A (112̄1)-oriented surface of Pt₂YZn₃ (P6/mmm) was studied in r2SCAN, where its surface energy equals 1.42 J/m2. B₄CoTa (P6/mmm) was studied in r2SCAN, where its field gradient Vzz (Ta) equals 12.8 ×10²¹ V/m², its field gradient's asymmetry (Ta) equals 0.00, its quadrupole coupling size (Ta) equals 977 MHz, its highest NQR line (Ta) equals 209 MHz, its field gradient Vzz (Co) equals 4.83 ×10²¹ V/m² and its field gradient's asymmetry (Co) equals 0.00. Within r2SCAN, Nb5NiRu6 (Immm) is found to have an energy of formation of -0.24 eV/atom. Within r2SCAN+rVV10, Ag₅Br₄F₂ (C2/m) is found to have a unscreened plasma energy of free electrons of 1.51 eV, a least unscreened plasma energy over polarisations of 0.74 eV, a lowest plasmon of 1.61 eV, a width of clear window above plasmon of 0.00 eV, a sunlight absorbed by an opaque piece of 81 % and a daylight through a 10 nm film of 93 %. Within r2SCAN with spin–orbit coupling, C₆H₄B₂Cl₆N₂Se (C2/c) is found to have a r2SCAN gap with the coupling of 1.97 eV. Within HLE17, BaCd₂O₃ (Immm) (remark: doubtful) is found to have a hole mass (harmonic mean over directions) of 1.069 m_e. Within r2SCAN+rVV10, Bi₃S₆Sm (P2₁/m) is found to have a volume of 23.9 Å³/atom. RbAl(SO4)2 (P-3m1) was studied in r2SCAN, where its energy of formation equals -2.03 eV/atom. Within r2SCAN, Sc2Ni4GaSi3 (P-4m2) is found to have a volume of 13.9 Å³/atom. Within HSE06, CuFeIrZn (I4̄m2) is found to have a calculated band gap of 0.00 eV. VPd4Ag (Pmmm) was studied in r2SCAN, where its states at the Fermi level equals 0.61 per eV per atom. amorphous Zr0.6Dy0.4O1.54N0.17 on Ge was studied in r2SCAN with hybrid band edges (remark: a learned potential made the glass; this method failed its lab check; 4f levels left out), where its electron barrier equals 2.096 eV and its hole barrier equals 1.983 eV. Within r2SCAN+rVV10, Zn8Ge (I4/mmm) is found to have an energy of formation of 0.10 eV/atom. Within r2SCAN, DyCu2Ga2 (I4/mmm) (on the lattice of DyCu2Si2) is found to have a largest spin moment on one atom of 4.799 μB. Within PBEsol, CsCl-type AlCo (under biaxial strain of +2% in the (111) plane) is found to have a lowest optical phonon at the zone centre (negative if imaginary) of 307.4 cm⁻¹. Within r2SCAN, CSnTaTi (P6̄m2) is found to have a nearest neighbours (Ti–C) of 2.14 Å, a nearest neighbours (Ta–C) of 2.20 Å, a nearest neighbours (Ti–Sn) of 2.95 Å and a nearest neighbours (Ta–Sn) of 2.96 Å.